Computed values

| Compound | Symmetry | Case | Functional | Result |
|---|---|---|---|---|
| LaCo2Al3 (530) | Cmcm, orthorhombic | - | r²SCAN | electron work function 3.44 eV |
| LaHfNi2Si2 | P-3m1, trigonal | - | r²SCAN | number of 5d electrons per lanthanum atom in filled states 2.2; DOS-weighted average of E − EF over occupied La 5d states -2.28 eV; number of 4f electrons per lanthanum atom in filled states 0.2; DOS-weighted average of E − EF over occupied La 4f states -1.71 eV; number of 5d electrons per hafnium atom in filled states 3.2; DOS-weighted average of E − EF over occupied Hf 5d states -3.34 eV |
| Ag3OF | C2/m, monoclinic | - | r²SCAN | electric field gradient Vzz at O 1.88 ×10²¹ V/m²; oxygen electric field gradient (EFG) asymmetry parameter 0.88; magnitude of the O quadrupole coupling constant 1.16 MHz; highest zero-field quadrupole resonance frequency of the O nuclei 0.313 MHz; electric field gradient Vzz at F -4.29 ×10²¹ V/m²; fluorine electric field gradient (EFG) asymmetry parameter 0.75 |
| Li4(OH)3Cl | P21/m | - | r²SCAN | ε_inf 2.25; lattice contribution to the permittivity ε_latt 2.36; refractive index n 1.50; n_max − n_min 0.011; sub-bandgap reflectance 0.040; electronic polarisability 8.47 Å³ per formula unit |
| RbCaAt3 | P6_3/mmc, hexagonal | - | r2SCAN+D3(BJ)-ATM | electron effective mass 0.28 mₑ |
| Ti8PdSi2Sb4 | I-42m, tetragonal | - | r²SCAN | d ln M/d ln V 8.18; bulk modulus under hydrostatic loading 118 GPa |
| GeO2 | P3_121, trigonal | Pt diffusing interstitially, α-quartz, net charge 0 | r²SCAN | E_mig along [0 0 1] 0.71 eV; upper-bound migration barrier for 3D percolation 1.17 eV |
| MnRh2O4 | Fd-3m, cubic | for T = 600 K | r2SCAN+U | 50% quantile of the κL-weighted phonon frequency distribution 81 cm-1; 90% quantile of the κL-weighted phonon frequency distribution 214 cm-1 |
| K7Cu3O8 | P-1, triclinic | - | HSE | calculated band gap 2.62 eV |
| BaSrTcO5 | Pnma, orthorhombic | - | r²SCAN | B0 95 GPa |
| Ca5Pd6Sn | Immm, orthorhombic | - | r²SCAN | closest Pd–Sn contact distance 2.81 Å; closest Ca–Pd contact distance 2.92 Å |
| MnFe2Ga3 | Cmmm | - | r²SCAN | D(EF) 0.43 per eV per atom |